First-principles data

With r2SCAN+rVV10, we obtain for C7H7Br2N (P21/c) a field gradient Vzz (N) of -9.30 ×10²¹ V/m², a field gradient's asymmetry (N) of 0.26, a quadrupole coupling size (N) of 4.60 MHz and a highest NQR line (N) of 3.74 MHz.
With r2SCAN, we obtain for Sc3AgGa (Cmcm) a field gradient Vzz (Ag) of -3.15 ×10²¹ V/m², a field gradient's asymmetry (Ag) of 0.03, a field gradient Vzz (Ga) of -0.20 ×10²¹ V/m², a field gradient's asymmetry (Ga) of 0.73, a quadrupole coupling size (Ga) of 0.838 MHz and a highest NQR line (Ga) of 0.455 MHz.
With r2SCAN, we obtain for BaIrB (Cmce) a field gradient Vzz (Ba) of -14.5 ×10²¹ V/m², a field gradient's asymmetry (Ba) of 0.19, a quadrupole coupling size (Ba) of 82.9 MHz, a highest NQR line (Ba) of 41.7 MHz, a field gradient Vzz (B) of 1.97 ×10²¹ V/m² and a field gradient's asymmetry (B) of 0.96.
With r2SCAN, we obtain for BaY2Ni4Ga2 (C2/m) a field gradient Vzz (Ba) of -13.8 ×10²¹ V/m², a field gradient's asymmetry (Ba) of 0.03, a quadrupole coupling size (Ba) of 78.7 MHz, a highest NQR line (Ba) of 39.3 MHz, a field gradient Vzz (Y) of -6.73 ×10²¹ V/m² and a field gradient's asymmetry (Y) of 0.99.